First-principles data

At the WC level, Ga3NiMg2 [Pmm2] (on the lattice of Mg2PdGa3) shows a density of states within about 0.2 eV of the Fermi level of 0.371 states/eV per atom.